DFT results

Compound & Space group & Functional & Result \\
\hline
tetragonal As1 Ba1 Mn2 P1 & No. 107 & r2SCAN & rms atomic displacement of barium per Cartesian direction at 0 K 0.043 Å; rms atomic displacement of manganese per Cartesian direction at 0 K 0.046 Å; rms atomic displacement of arsenic per Cartesian direction at 0 K 0.042 Å; rms atomic displacement of phosphorus per Cartesian direction at 0 K 0.051 Å \\
hexagonal Pt1 Si3 Y2 & No. 191 & r2SCAN & rms atomic displacement of yttrium per Cartesian direction at 0 K 0.039 Å; rms atomic displacement of platinum per Cartesian direction at 0 K 0.031 Å; rms atomic displacement of silicon per Cartesian direction at 0 K 0.049 Å \\
Cr2Se3S & P3m1 & r2SCAN+rVV10 & rms atomic displacement of chromium per Cartesian direction at 0 K 0.041 Å; rms atomic displacement of selenium per Cartesian direction at 0 K 0.041 Å; rms atomic displacement of sulfur per Cartesian direction at 0 K 0.049 Å \\
monoclinic C1 S3 Tl2 & No. 15 & r2SCAN+rVV10 & rms atomic displacement of thallium per Cartesian direction at 0 K 0.048 Å; rms atomic displacement of carbon per Cartesian direction at 0 K 0.062 Å; rms atomic displacement of sulfur per Cartesian direction at 0 K 0.064 Å \\
rhombohedral Ho1 Li1 Se2 & No. 166 & r2SCAN & rms atomic displacement of lithium per Cartesian direction at 0 K 0.119 Å; rms atomic displacement of holmium per Cartesian direction at 0 K 0.036 Å; rms atomic displacement of selenium per Cartesian direction at 0 K 0.042 Å \\
rhombohedral Ba3 S6 Sc1 Y1 & No. 167 & r2SCAN+rVV10 & rms atomic displacement of barium per Cartesian direction at 0 K 0.039 Å; rms atomic displacement of yttrium per Cartesian direction at 0 K 0.039 Å; rms atomic displacement of scandium per Cartesian direction at 0 K 0.045 Å; rms atomic displacement of sulfur per Cartesian direction at 0 K 0.053 Å \\
rhombohedral Ag3 Cr1 F6 & No. 167 & r2SCAN+U & rms atomic displacement of silver per Cartesian direction at 0 K 0.052 Å; rms atomic displacement of chromium per Cartesian direction at 0 K 0.045 Å; rms atomic displacement of fluorine per Cartesian direction at 0 K 0.075 Å \\